the Au-Mg compound AuMg3 in #194 was studied in PET-MAD-S 1.6 (machine-learned potential), where its conventional cell volume equals 151.8 Å³, its number of formula units Z equals 2 and its volume per atom equals 18.97 Å³.